Calculated properties

At the LDA level, Al₃PBi₂ (space group P3m1) shows a mean density of states in a window of roughly ±0.2 eV centred on E_F of 0.048 states/eV per atom.

According to vdW-DF2, Y₂Pt₃PdAl₂ intermetallic (space group P3m1) has a mean density of states in a window of roughly ±0.2 eV centred on E_F of 0.509 states/eV per atom.